r²SCAN+rVV10 gives V6AlGe (Pm-3) a calculated bandgap of 0.00 eV.
Measurements on LaCrO3 (Pnma) find an optical gap of 3.4 eV (orthorhombic, optical measurement). hybrid DFT (HSE06) gives orthorhombic perovskite lanthanum orthochromite a calculated bandgap of 4.40 eV.